Computed values

r2SCAN predicts that Eu2PdZn (No. 26) has a computed Eg of 0.00 eV.

r2SCAN+rVV10 predicts that amorphous Ga67In18Zn9Al6 oxide (remark: a learned potential made the glass; this method failed its lab check; its conductivities tend to be low) has a κ at 300 K in the Allen-Feldman model of 0.832 W m-1 K-1 and a 300 K thermal diffusivity of 0.326 mm²/s.

r2SCAN with HSE06 band edges gives Ho on the Y site in T-YTaO4 (Δμ at the growth limit of lowest defect ΔHf) (remark: further charges may be stable) an E_f(q = 0, EF = E_VBM) of 0.21 eV.

r2SCAN predicts that hcp Au (P63/mmc) (started as hcp) (remark: doubtful: two programs disagree under PBEsol) has an electrical resistivity at 300 K of 3.3 μΩ·cm. Measurements on Au (fcc, Fm-3m) find a resistivity of 2.4 μΩ cm (293 K).

r2SCAN gives Sc2Ni2Al (No. 15) an EFG tensor eigenvalue Vzz for Sc of 2.18 ×10²¹ V/m², a scandium electric field gradient (EFG) asymmetry parameter of 0.54, a magnitude of the Sc quadrupole coupling constant of 11.6 MHz, a position of the highest-frequency peak in the scandium NQR spectrum of 2.41 MHz, an EFG tensor eigenvalue Vzz for Ni of 4.28 ×10²¹ V/m² and a nickel electric field gradient (EFG) asymmetry parameter of 0.22.

r2SCAN+rVV10 gives KCaRhCl6 (No. 163) a nearest-neighbour bond length d(Rh–Cl) of 2.36 Å, a nearest-neighbour bond length d(Ca–Cl) of 2.72 Å and a nearest-neighbour bond length d(K–Cl) of 3.06 Å.

r2SCAN+rVV10 with HSE06 band edges predicts that O on the As site in Ga5As3Se3 (No. 25) (growth environment most conducive to this defect, lattice site 1c (0.5, 0, 0.25)) has an E_f(q = +1, EF = E_VBM) of 1.69 eV, an E_f(q = 0, EF = E_VBM) of 2.45 eV and an E_f(q = -1, EF = E_VBM) of 2.93 eV.

r2SCAN+SOC gives CaAg2F12 (No. 115) a r²SCAN energy gap with spin-orbit interaction of 1.37 eV.